DFT results

[r²SCAN] Fe2ZrSc in Fm-3m: formation energy = 0.04 eV atom⁻¹
[HSE06] Zn4CdSe4S in Imm2, indium replacing cadmium (remark: further charges may be stable): transition level ε(0/+) measured from the VBM = 2.28 eV, donor ionization energy (0/+) = 0.02 eV
[r2SCAN+rVV10] InLa3Te6 in Cmc2_1, (221) surface plane: surface formation energy = 0.50 J m⁻²
[r²SCAN] Al2MnHf in P4/mmm: imaginary dielectric function ε_2 (interband only) at 3 eV = 14, imaginary dielectric function ε_2 (interband only) at 5 eV = 9.5
[r2SCAN+D3(BJ)] MoF6 in R-3: theoretical density = 3.596 g/cm^3, mean NN distance = 1.830 Å, unit-cell parameter a = 4.959 Å, c lattice constant = 13.66 Å, mean bond length between the Mo site and its 6 nearest neighbours = 1.830 Å [measured: MoF6 (orthorhombic, Pnma): density 3.519 g/cm³ (77.16 K)]
[r2SCAN with HSE06 band edges] KCa4B3O9 in Ama2, barium replacing potassium: PL FWHM (300 K, hole capture, initial charge 0) = 0.65 eV
[r2SCAN shifted to the HSE06 gap] PmPuO4 in R-3m: n(0) = 2.33, electronic part of the relative permittivity (ε_el) = 5.43, refractive index n (λ = 589 nm) = 2.46, long-wavelength refractive-index anisotropy = 0.059, birefringence Δn at 589 nm = 0.031, V_d = 11
[r2SCAN+rVV10] rhombohedral GeSb2Te4(0001)/rhombohedral YOF(0001) interface: work of interfacial separation = 0.24 J m⁻², shortest distance across the interface = 3.20 Å, interface dipole barrier = -0.09 eV